DFT results

| Crystal | Symmetry | Method | Result |
|---|---|---|---|
| tetragonal Ta₄Nb₃Fe | P4/mmm, no. 123 | r²SCAN | modulus of rigidity 54.0 GPa; modulus of elasticity in tension 148 GPa; Poisson's ratio (μ) 0.37; calculated density 12.8 g/cm³; bulk modulus 188 GPa; universal anisotropy index (5G_V/G_R + K_V/K_R − 6) 0.05 |
| chalcopyrite AgGaSe₂ | I4̄2d, no. 122 | r²SCAN+rVV10 | modulus of rigidity 15 GPa; modulus of elasticity in tension 41 GPa |
| güggenite (Cu₂MgO₃) | - | r²SCAN | modulus of rigidity 66 GPa; modulus of elasticity in tension 166 GPa |
| Pt2Se3S | P-3m1 | r²SCAN+rVV10 | modulus of rigidity 31.1 GPa; modulus of elasticity in tension 76.2 GPa; Poisson's ratio (μ) 0.23; calculated density 8.82 g/cm³; bulk modulus 24.1 GPa; universal anisotropy index (5G_V/G_R + K_V/K_R − 6) 6.4 |